Simulation summary

r2SCAN predicts that Eu2Sn3O8 (C2/m, monoclinic) has a europium electric field gradient (Vzz) of -10.3 ×10²¹ V/m², a (Vxx − Vyy)/Vzz at the Eu site of 0.17, an absolute value of eQV_zz/h at the europium nucleus of 225 MHz and a highest Eu NQR frequency of 67.1 MHz.
r2SCAN gives La3MgZn2 (P4/mmm, tetragonal) a magnesium electric field gradient (Vzz) of 0.24 ×10²¹ V/m², a (Vxx − Vyy)/Vzz at the Mg site of 0.00, an absolute value of eQV_zz/h at the magnesium nucleus of 1.14 MHz, a highest Mg NQR frequency of 0.341 MHz and a zinc electric field gradient (Vzz) of 0.03 ×10²¹ V/m².
r2SCAN predicts that Ni2Ru2Ir5 (P-1, triclinic) has a nickel electric field gradient (Vzz) of -2.16 ×10²¹ V/m², a (Vxx − Vyy)/Vzz at the Ni site of 0.45, an absolute value of eQV_zz/h at the nickel nucleus of 8.47 MHz, a highest Ni NQR frequency of 4.37 MHz and a ruthenium electric field gradient (Vzz) of 2.43 ×10²¹ V/m².
r2SCAN+rVV10 gives C15H14N4O (P-1, triclinic) an oxygen electric field gradient (Vzz) of 16.5 ×10²¹ V/m², a (Vxx − Vyy)/Vzz at the O site of 0.58, an absolute value of eQV_zz/h at the oxygen nucleus of 10.2 MHz and a highest O NQR frequency of 2.90 MHz.
r2SCAN predicts that Nb2VFe (P4/mmm, tetragonal) has a niobium electric field gradient (Vzz) of 0.56 ×10²¹ V/m², a (Vxx − Vyy)/Vzz at the Nb site of 0.00, an absolute value of eQV_zz/h at the niobium nucleus of 4.36 MHz, a highest Nb NQR frequency of 0.726 MHz, a vanadium electric field gradient (Vzz) of 2.60 ×10²¹ V/m² and a (Vxx − Vyy)/Vzz at the V site of 0.00.
r2SCAN+U+rVV10 predicts that Ag2MnSnCl6 (R-3) has a silver electric field gradient (Vzz) of 3.82 ×10²¹ V/m², a (Vxx − Vyy)/Vzz at the Ag site of 0.00, a manganese electric field gradient (Vzz) of -0.07 ×10²¹ V/m², a (Vxx − Vyy)/Vzz at the Mn site of 0.03, an absolute value of eQV_zz/h at the manganese nucleus of 0.561 MHz and a highest Mn NQR frequency of 0.168 MHz.
r2SCAN gives Pd8PtZn2 (C2/m, monoclinic) a zinc electric field gradient (Vzz) of -0.47 ×10²¹ V/m², a (Vxx − Vyy)/Vzz at the Zn site of 0.27, an absolute value of eQV_zz/h at the zinc nucleus of 1.39 MHz and a highest Zn NQR frequency of 0.412 MHz.
r2SCAN gives CaPt2GaGe (P4/nmm, tetragonal) a calcium electric field gradient (Vzz) of 1.22 ×10²¹ V/m², a (Vxx − Vyy)/Vzz at the Ca site of 0.00, an absolute value of eQV_zz/h at the calcium nucleus of 1.21 MHz, a highest Ca NQR frequency of 0.259 MHz, a gallium electric field gradient (Vzz) of -5.91 ×10²¹ V/m² and a (Vxx − Vyy)/Vzz at the Ga site of 0.00.
r2SCAN gives Y2CoPt4Ge3 (P-4m2, tetragonal) an yttrium electric field gradient (Vzz) of 1.77 ×10²¹ V/m², a (Vxx − Vyy)/Vzz at the Y site of 0.65 and a (Vxx − Vyy)/Vzz at the Co site of 0.00.
r2SCAN gives Ca2MgIr3Ge4 (P-4m2) a calcium electric field gradient (Vzz) of 1.49 ×10²¹ V/m², a (Vxx − Vyy)/Vzz at the Ca site of 0.27, an absolute value of eQV_zz/h at the calcium nucleus of 1.47 MHz, a highest Ca NQR frequency of 0.313 MHz, a magnesium electric field gradient (Vzz) of 1.03 ×10²¹ V/m² and a (Vxx − Vyy)/Vzz at the Mg site of 0.00.
r2SCAN+rVV10 predicts that KHgI3·H2O (Pna2_1, orthorhombic) has a potassium electric field gradient (Vzz) of -2.26 ×10²¹ V/m², a (Vxx − Vyy)/Vzz at the K site of 0.71, an absolute value of eQV_zz/h at the potassium nucleus of 3.29 MHz, a highest K NQR frequency of 1.78 MHz, an oxygen electric field gradient (Vzz) of -15.0 ×10²¹ V/m² and a (Vxx − Vyy)/Vzz at the O site of 0.81.
r2SCAN+U gives Zn2FeRh3O8 (R-3m, rhombohedral) a rhodium electric field gradient (Vzz) of 1.58 ×10²¹ V/m² and a (Vxx − Vyy)/Vzz at the Rh site of 0.18.
r2SCAN+rVV10 gives FrRbVS3 (C2/m, monoclinic) a francium electric field gradient (Vzz) of 4.37 ×10²¹ V/m², a (Vxx − Vyy)/Vzz at the Fr site of 0.10, a rubidium electric field gradient (Vzz) of -2.13 ×10²¹ V/m², a (Vxx − Vyy)/Vzz at the Rb site of 0.62, an absolute value of eQV_zz/h at the rubidium nucleus of 6.89 MHz and a highest Rb NQR frequency of 3.66 MHz.
r2SCAN predicts that MnGaAl3 (Imma, orthorhombic) has a manganese electric field gradient (Vzz) of -1.82 ×10²¹ V/m², a (Vxx − Vyy)/Vzz at the Mn site of 0.73, an absolute value of eQV_zz/h at the manganese nucleus of 14.5 MHz, a highest Mn NQR frequency of 4.02 MHz, a gallium electric field gradient (Vzz) of -14.1 ×10²¹ V/m² and a (Vxx − Vyy)/Vzz at the Ga site of 0.30.
r2SCAN+rVV10 gives In4SnTe7 (Pmn21) a tin electric field gradient (Vzz) of -11.4 ×10²¹ V/m² and a (Vxx − Vyy)/Vzz at the Sn site of 0.70.
r2SCAN gives La2ScPt4Ge3 (P-4m2, tetragonal) a lanthanum electric field gradient (Vzz) of 6.25 ×10²¹ V/m², an absolute value of eQV_zz/h at the lanthanum nucleus of 31.1 MHz, a highest La NQR frequency of 6.65 MHz, a scandium electric field gradient (Vzz) of 3.03 ×10²¹ V/m² and a (Vxx − Vyy)/Vzz at the Sc site of 0.00.
r2SCAN+rVV10 predicts that C4H3Cl4O4Rb (P-1, triclinic) has a rubidium electric field gradient (Vzz) of 3.23 ×10²¹ V/m², a (Vxx − Vyy)/Vzz at the Rb site of 0.65, an absolute value of eQV_zz/h at the rubidium nucleus of 10.4 MHz and a highest Rb NQR frequency of 5.57 MHz.
r2SCAN predicts that NiRh14Al (P4/mmm, tetragonal) has an aluminum electric field gradient (Vzz) of -0.14 ×10²¹ V/m², a (Vxx − Vyy)/Vzz at the Al site of 0.00, an absolute value of eQV_zz/h at the aluminum nucleus of 0.505 MHz and a highest Al NQR frequency of 0.151 MHz.
r2SCAN+rVV10 gives HCl phase III a hydrogen electric field gradient (Vzz) of 2.15 ×10²¹ V/m², a (Vxx − Vyy)/Vzz at the H site of 0.03, an absolute value of eQV_zz/h at the hydrogen nucleus of 0.148 MHz, a highest H NQR frequency of 0.112 MHz, a chlorine electric field gradient (Vzz) of 27.9 ×10²¹ V/m² and a (Vxx − Vyy)/Vzz at the Cl site of 0.19.
r2SCAN gives Rb2PbSi2O7 (C2/c, monoclinic) a rubidium electric field gradient (Vzz) of -2.55 ×10²¹ V/m², a (Vxx − Vyy)/Vzz at the Rb site of 0.73, an absolute value of eQV_zz/h at the rubidium nucleus of 8.24 MHz, a highest Rb NQR frequency of 4.47 MHz, a lead electric field gradient (Vzz) of 11.4 ×10²¹ V/m² and a (Vxx − Vyy)/Vzz at the Pb site of 0.18.
r2SCAN+rVV10 gives Ag3PdBr6Cl2 (C2/m, monoclinic) a chlorine electric field gradient (Vzz) of 16.1 ×10²¹ V/m², a (Vxx − Vyy)/Vzz at the Cl site of 0.27, an absolute value of eQV_zz/h at the chlorine nucleus of 31.8 MHz and a highest Cl NQR frequency of 16.1 MHz.
r2SCAN+U gives Nd2CoPtO6 (P2_1/c, monoclinic) a cobalt electric field gradient (Vzz) of 8.90 ×10²¹ V/m², a (Vxx − Vyy)/Vzz at the Co site of 0.66, an absolute value of eQV_zz/h at the cobalt nucleus of 90.4 MHz and a highest Co NQR frequency of 18.5 MHz.
r2SCAN predicts that Pb4ZrSb3O13 (R3m, rhombohedral) has a zirconium electric field gradient (Vzz) of -0.18 ×10²¹ V/m², a (Vxx − Vyy)/Vzz at the Zr site of 0.00, an absolute value of eQV_zz/h at the zirconium nucleus of 0.776 MHz, a highest Zr NQR frequency of 0.233 MHz, an antimony electric field gradient (Vzz) of -7.65 ×10²¹ V/m² and a (Vxx − Vyy)/Vzz at the Sb site of 0.25.
r2SCAN+rVV10 predicts that Cs2TlCl3 (R-3c, rhombohedral) has a cesium electric field gradient (Vzz) of -1.08 ×10²¹ V/m², a (Vxx − Vyy)/Vzz at the Cs site of 0.00, an absolute value of eQV_zz/h at the cesium nucleus of 0.090 MHz, a highest Cs NQR frequency of 0.019 MHz, a thallium electric field gradient (Vzz) of -3.44 ×10²¹ V/m² and a (Vxx − Vyy)/Vzz at the Tl site of 0.00.